DFT results

| formula | space group | case | functional | result |
|---|---|---|---|---|
| Y2TeS2 | Immm | - | r2SCAN+rVV10 | lattice thermal conductivity along the most conductive direction at 300 K (BTE, r2SCAN) 5.84 W/(m K) |
| chalcopyrite cadmium germanium arsenide | - | - | r2SCAN+rVV10 | lattice thermal conductivity along the most conductive direction at 300 K (BTE, r2SCAN) 7.06 W/(m K) |
| Ag2PtO3 (silver platinum oxide) | Cm | temperature: 300 | DFT (r2SCAN) | lattice thermal conductivity along the most conductive direction at 300 K (BTE, r2SCAN) 3.50 W/(m K); Tr(κL)/3 of the isotopically pure material at 300 K (BTE, r2SCAN functional) 2.92 W/(m K); four-phonon scattering rate of heat-carrying phonons normalized to their total rate at 300 K (Boltzmann equation, r2SCAN functional) 16.8 %; phonon mean-free-path at a normalised accumulated thermal conductivity of 0.5 at 300 K (Peierls–Boltzmann equation, r²SCAN) 8.7 nm; κph,a (300 K, r2SCAN BTE) 2.80 W/(m K); κph(300 K) parallel to b from the Peierls–Boltzmann equation at the r²SCAN level 2.41 W/(m K) |
| KNbO2 (potassium niobium oxide) | P6_3/mmc | temperature: 300 | DFT (r2SCAN) | lattice thermal conductivity along the most conductive direction at 300 K (BTE, r2SCAN) 35.99 W/(m K); Tr(κL)/3 of the isotopically pure material at 300 K (BTE, r2SCAN functional) 27.86 W/(m K); four-phonon scattering rate of heat-carrying phonons normalized to their total rate at 300 K (Boltzmann equation, r2SCAN functional) 10.5 %; phonon mean-free-path at a normalised accumulated thermal conductivity of 0.5 at 300 K (Peierls–Boltzmann equation, r²SCAN) 31.0 nm; κph,a (300 K, r2SCAN BTE) 35.99 W/(m K); κph(300 K) parallel to b from the Peierls–Boltzmann equation at the r²SCAN level 35.99 W/(m K) |
| rock-salt calcium polonide | - | - | DFT (r2SCAN) | lattice thermal conductivity along the most conductive direction at 300 K (BTE, r2SCAN) 8.05 W/(m K); relative increase in r²SCAN κ_lat at T = 300 K on removing phonon-isotope scattering 0.21 % |
| Ga2SiSe | I-42d | - | DFT (r2SCAN) | lattice thermal conductivity along the most conductive direction at 300 K (BTE, r2SCAN) 11.82 W/(m K) |
| BaMg5As4 (barium magnesium arsenide) | P-3m1 | - | DFT (r2SCAN) | lattice thermal conductivity along the most conductive direction at 300 K (BTE, r2SCAN) 1.45 W/(m K) |
| La3GaTe6 (lanthanum gallium telluride) | Cmc2_1 | - | r2SCAN+rVV10 | lattice thermal conductivity along the most conductive direction at 300 K (BTE, r2SCAN) 1.62 W/(m K) |
| Ca6ZrO8 | Fm-3m | - | DFT (r2SCAN) | lattice thermal conductivity along the most conductive direction at 300 K (BTE, r2SCAN) 7.44 W/(m K) |
| TlSbP2S6 | P2_1 | - | r2SCAN+rVV10 | lattice thermal conductivity along the most conductive direction at 300 K (BTE, r2SCAN) 0.70 W/(m K) |
| LiVMo2Se6 (lithium vanadium molybdenum selenide) | P6_3/mcm | temperature: 300 | DFT (r2SCAN) | lattice thermal conductivity along the most conductive direction at 300 K (BTE, r2SCAN) 12.94 W/(m K); Tr(κL)/3 of the isotopically pure material at 300 K (BTE, r2SCAN functional) 9.17 W/(m K); four-phonon scattering rate of heat-carrying phonons normalized to their total rate at 300 K (Boltzmann equation, r2SCAN functional) 5.2 %; phonon mean-free-path at a normalised accumulated thermal conductivity of 0.5 at 300 K (Peierls–Boltzmann equation, r²SCAN) 38.3 nm; κph,a (300 K, r2SCAN BTE) 12.94 W/(m K); κph(300 K) parallel to b from the Peierls–Boltzmann equation at the r²SCAN level 12.94 W/(m K) |
| CuZn2InSe4 | I-42m | - | r2SCAN+rVV10 | lattice thermal conductivity along the most conductive direction at 300 K (BTE, r2SCAN) 8.66 W/(m K) |